DFT results

PtTiO₄ (Cmmm), temperature: 300 | Boltzmann equation in r2SCAN+U | average κ_lat (r2SCAN+U, 300 K): 28.7 W/m-K | lattice thermal conductivity along the least conductive direction at 300 K (BTE, r2SCAN+U): 18.44 W/m-K | ratio of maximum to minimum directional lattice thermal conductivity at 300 K from the Boltzmann transport equation with r2SCAN+U: 2.63 | average phonon linewidth-to-frequency ratio at 300 K from the Boltzmann transport equation with r2SCAN+U: 1.84 % | coherence fraction κ_C/κ_L at 300 K (r2SCAN+U, BTE): 1.34 %
SrPbCu₄O₄ (P1̄), temperature: 300 | Boltzmann equation in r2SCAN+U | average κ_lat (r2SCAN+U, 300 K): 1.05 W/m-K | lattice thermal conductivity along the least conductive direction at 300 K (BTE, r2SCAN+U): 0.91 W/m-K | ratio of maximum to minimum directional lattice thermal conductivity at 300 K from the Boltzmann transport equation with r2SCAN+U: 1.34 | average phonon linewidth-to-frequency ratio at 300 K from the Boltzmann transport equation with r2SCAN+U: 6.53 % | coherence fraction κ_C/κ_L at 300 K (r2SCAN+U, BTE): 30.15 %
Cu2PtO3 (Cccm), temperature: 300 | Boltzmann equation in r2SCAN+U (remark: without scattering by spins) | average κ_lat (r2SCAN+U, 300 K): 41.8 W/m-K | lattice thermal conductivity along the least conductive direction at 300 K (BTE, r2SCAN+U): 31.91 W/m-K | ratio of maximum to minimum directional lattice thermal conductivity at 300 K from the Boltzmann transport equation with r2SCAN+U: 1.49